Simulation summary

amorphous Si37Sb20Te43
functional: r2SCAN+rVV10
remark: a learned potential made the glass
volumetric mass density: 4.62 g/cm^3

W2AgLaO8 in C2/m
functional: r²SCAN
crystal density: 7.43 g/cm^3

Fe2Ga3Si in Fd-3m
functional: r²SCAN
crystal density: 7.35 g/cm^3
energy relative to competing phases: 150 meV per atom
cohesive energy: 3.76 eV per atom
density of states at the Fermi energy: 0.49 per eV per atom

SrMnC2O6 in R-3
functional: r2SCAN+U
crystal density: 3.59 g/cm^3
energy relative to competing phases: 19 meV per atom

Ag5Ni in Cmmm
functional: r²SCAN
crystal density: 10.27 g/cm^3
average nearest-neighbor distance: 2.779 Å
cell length a: 4.050 Å
lattice parameter b: 11.97 Å
lattice constant c: 3.991 Å
average distance from the Ni site to its 12 nearest neighbors: 2.808 Å

amorphous Zr17.9Ti10.7Pb7.1O64.3
functional: r2SCAN+rVV10
remark: a learned potential made the glass
volumetric mass density: 5.70 g/cm^3

amorphous Hf51Zr29Lu12Ti8 oxide
functional: r2SCAN+rVV10
remark: a learned potential made the glass
volumetric mass density: 7.86 g/cm^3

CdSc2N in Pmmn
functional: r²SCAN
crystal density: 5.39 g/cm^3
energy relative to competing phases: 73 meV per atom
cohesive energy: 4.66 eV per atom
density of states at the Fermi energy: 0.30 per eV per atom

AlInN2 in Pna2_1
functional: r2SCAN+rVV10
crystal density: 5.57 g/cm^3
energy relative to competing phases: 10 meV per atom
cohesive energy: 4.90 eV per atom

NiZnF6 in R-3
functional: r2SCAN+rVV10
crystal density: 4.59 g/cm^3
energy relative to competing phases: -99 meV per atom
cohesive energy: 3.54 eV per atom

Sn6Au4K in Fddd
functional: r²SCAN
crystal density: 9.41 g/cm^3
energy relative to competing phases: -14 meV per atom
cohesive energy: 3.31 eV per atom
density of states at the Fermi energy: 0.29 per eV per atom

Ga3Ru4Mn in I4/mmm
functional: r²SCAN
crystal density: 10.38 g/cm^3
energy relative to competing phases: -1 meV per atom
cohesive energy: 4.95 eV per atom
density of states at the Fermi energy: 0.70 per eV per atom